Calculated properties

PET-OMAD, quasi-harmonic to first order, at constant pressure (on a structure that the potential relaxed and DFT didn't) run on CaHgSi [P-62m] finished: heat capacity at constant pressure at 300 K by a learned potential = 72.9 J/(mol K)
a learned potential, quasi-harmonic to first order, at constant pressure, on a structure that the potential relaxed and DFT didn't run on MgTcSi [P4/nmm] finished: heat capacity at constant pressure at 300 K by a learned potential = 67.8 J/(mol K)
a learned potential, quasi-harmonic to first order, at constant pressure, on a structure that the potential relaxed and DFT didn't run on Li5Pt6P6 [Im-3m] finished: heat capacity at constant pressure at 300 K by a learned potential = 384 J/(mol K)
a learned potential, quasi-harmonic to first order, at constant pressure, on a structure that the potential relaxed and DFT didn't run on Zr5BP3 [P6_3/mcm] finished: heat capacity at constant pressure at 300 K by a learned potential = 198.0 J/(mol K)
a learned potential, quasi-harmonic to first order, at constant pressure, on a structure that the potential relaxed and DFT didn't run on Na7Pt3 [P6_3mc] finished: heat capacity at constant pressure at 300 K by a learned potential = 246 J/(mol K)
a learned potential, quasi-harmonic to first order, at constant pressure, on a structure that the potential relaxed and DFT didn't run on cuprous sulfide (Cu2S) [Fm-3m] finished: heat capacity at constant pressure at 300 K by a learned potential = 76.5 J/(mol K); vs observed: Cu2S (phase not stated): heat capacity = 76.9 J/(mol K) (298 K)
a learned potential, quasi-harmonic to first order, at constant pressure, on a structure that the potential relaxed and DFT didn't run on LaMgRh2 [Fm-3m] finished: heat capacity at constant pressure at 300 K by a learned potential = 97.6 J/(mol K)
a learned potential, quasi-harmonic to first order, at constant pressure, on a structure that the potential relaxed and DFT didn't run on Tb3ZnTl2 [P-3m1] finished: heat capacity at constant pressure at 300 K by a learned potential = 150.0 J/(mol K)